Simulation summary

With r2SCAN, we obtain for Sc3NiIn5 in P-62m a minimum nickel–indium bond distance d_min of 2.71 Å, a minimum scandium–nickel bond distance d_min of 2.82 Å and a nearest-neighbour spacing d(In–In) of 2.83 Å.